Calculated properties

* AlCa2Si2 (Immm, no. 71): DFT (r2SCAN) nearest neighbours (Si–Si) 2.43 Å, nearest neighbours (Al–Si) 2.63 Å, nearest neighbours (Ca–Si) 3.08 Å